Computed values

* Cu4HfTe4 in I-42m: DFT (PBEsol) average volume per atom 23.8 Å3/atom
* C14H21BrO3 in P21: r2SCAN+rVV10 hull distance 213 meV/atom, E_coh per atom 4.46 eV per atom, density 1.72 g/cm³
* C12H15F3N4O2Sn in P-1: r2SCAN+rVV10 shifted to the HSE06 gap refractive index extrapolated to infinite wavelength 1.67, electronic part of the relative permittivity (ε_el) 2.79, n(589 nm) 1.70, optical birefringence (λ → ∞) 0.152, Δn at 589 nm 0.165, Abbe number V_d 38
* As2 Ge1 La6 Te3 in C2/m: r2SCAN+rVV10 electronic density of states N(E_F) with SO coupling 0.38 per eV per atom
* Sc2 Zn2 Zr1 in Cmcm: DFT (r2SCAN) bulk modulus B 84 GPa
* BaPt4In6 in I-42m, (100) surface, 10.6 Å film: DFT (r2SCAN) nearest-neighbor distance averaged over all atoms 2.730 angstrom, distance between the top and bottom atomic planes of the slab 9.830 angstrom, minimum interatomic distance 2.607 angstrom
* Ge1 Hf1 Pt2 in Cmcm: DFT (r2SCAN) density 16 g/cm³
* Hf1 Ru1 Zn4 in F-43m: DFT (r2SCAN) atomisation energy per atom including spin-orbit effects 3.38 eV per atom
* β-cristobalite silicon dioxide in I-42d, (100)-plane biaxial strain: -1.2%: BKS (force field) (remark: doubtful) energy difference ΔE with respect to the unstrained lattice 1.331 meV/atom, mean in-plane stress σ_∥ (positive = tensile) -0.903 GPa
* Fe2PdSn in P3m1: DFT (r2SCAN) density 8.80 g/cm³, signed distance to the hull of all other phases (positive above) 34 meV/atom, E_coh per atom 4.39 eV per atom, electronic DOS g(E_F) 0.57 per eV per atom
* Gd2Mo4O15 in P-1: hybrid DFT (HSE06) calculated direct band gap 3.84 eV
* Cu3 Ga1 O6 in C2/m: r2SCAN+rVV10 density 5.93 g/cm³, signed distance to the hull of all other phases (positive above) 75 meV/atom, E_coh per atom 4.22 eV per atom, electronic DOS g(E_F) 0.05 per eV per atom
* Mn1 O6 Ti2 Zn1 in R3, T = 600 K: r2SCAN+U phonon thermal conductivity in the a direction inside one 100 nm grain 2.9 W/m-K, single-grain lattice thermal conductivity κ_l (b axis, 100 nm grain) 2.9 W/m-K, κ_L along c in a single 100 nm grain 2.2 W/m-K
* Rb3Ag3P2 in R-3m: r2SCAN+rVV10 DOS effective mass m_d* of the conduction band 0.43 m_0, effective DOS N_c (T = 300 K) 7e+18 cm^-3, energy offset of the second conduction band from the first 0.59 eV, effective mass of a hole (m*_h) 1.1 m_0, valence-band density-of-states effective mass 2.3 m_0, valence band effective density of states N_v at 300 K 8.6e+19 cm^-3
* Ag2 Cd1 Cl9 K3 in P-3m1: r2SCAN+rVV10 V_zz at the Ag nucleus -0.27 ×10²¹ V/m², electric field gradient asymmetry η at the silver nucleus 0.00, V_zz at the Cd nucleus -0.56 ×10²¹ V/m², electric field gradient asymmetry η at the cadmium nucleus 0.00
* NaGaBr4 (sodium tetrabromogallate) in Pnma: r2SCAN+rVV10 Pugh ratio (K/G) 2.30, longitudinal wave velocity 2.29 km/s, transverse acoustic velocity 1.20 km/s, average sound velocity 1.34 km/s, Debye characteristic temperature 128 K, theoretical minimum κ_L 0.27 W/m-K